First-principles data

Compound, Symmetry, Theory, Result
InPd5Ca2Ge2, No. 127, r2SCAN, mean net atomic charge of Ca from Bader analysis 1.40 e; mean net atomic charge of Pd from Bader analysis -0.66 e; mean net atomic charge of In from Bader analysis 0.48 e; mean net atomic charge of Ge from Bader analysis 0.00 e
Ga2Fe5Mn5, No. 12, r2SCAN, mean net atomic charge of Mn from Bader analysis 0.26 e; mean net atomic charge of Fe from Bader analysis -0.15 e; mean net atomic charge of Ga from Bader analysis -0.26 e
C18H16N4Pt, No. 15, r2SCAN+rVV10, mean net atomic charge of N from Bader analysis -1.35 e; mean net atomic charge of H from Bader analysis 0.08 e; mean net atomic charge of Pt from Bader analysis 0.79 e; mean net atomic charge of C from Bader analysis 0.19 e
SnPaHgI6, No. 163, r2SCAN+rVV10, mean net atomic charge of Hg from Bader analysis -0.02 e; mean net atomic charge of Pa from Bader analysis 2.08 e; mean net atomic charge of Sn from Bader analysis 1.00 e; mean net atomic charge of I from Bader analysis -0.51 e
TiCsBr3, No. 12, r2SCAN+U+rVV10, mean net atomic charge of Cs from Bader analysis 0.87 e; mean net atomic charge of Ti from Bader analysis 1.43 e; mean net atomic charge of Br from Bader analysis -0.77 e
KSn2P3O12, No. 148, r2SCAN, mean net atomic charge of K from Bader analysis 0.90 e; mean net atomic charge of Sn from Bader analysis 2.77 e; mean net atomic charge of P from Bader analysis 3.91 e; mean net atomic charge of O from Bader analysis -1.51 e
Cr9P8O32, No. 2, r2SCAN+U, mean net atomic charge of Cr from Bader analysis 1.82 e; mean net atomic charge of P from Bader analysis 3.87 e; mean net atomic charge of O from Bader analysis -1.48 e
AlCrZr, No. 74, r2SCAN, mean net atomic charge of Zr from Bader analysis 1.07 e; mean net atomic charge of Cr from Bader analysis -0.57 e; mean net atomic charge of Al from Bader analysis -0.49 e
RuScSbO6, No. 102, r2SCAN, mean net atomic charge of Sc from Bader analysis 2.15 e; mean net atomic charge of Ru from Bader analysis 1.95 e; mean net atomic charge of Sb from Bader analysis 3.04 e; mean net atomic charge of O from Bader analysis -1.19 e
ZnCu2CaSi, No. 44, r2SCAN, mean net atomic charge of Ca from Bader analysis 1.41 e; mean net atomic charge of Cu from Bader analysis -0.43 e; mean net atomic charge of Zn from Bader analysis -0.06 e; mean net atomic charge of Si from Bader analysis -0.49 e
CsTlMnCl4, P21/m, r2SCAN+U+rVV10, mean net atomic charge of Cs from Bader analysis 0.88 e; mean net atomic charge of Tl from Bader analysis 0.75 e; mean net atomic charge of Mn from Bader analysis 1.37 e; mean net atomic charge of Cl from Bader analysis -0.75 e
MgCa3N2, No. 12, r2SCAN+rVV10, mean net atomic charge of Ca from Bader analysis 1.10 e; mean net atomic charge of Mg from Bader analysis 1.13 e; mean net atomic charge of N from Bader analysis -2.22 e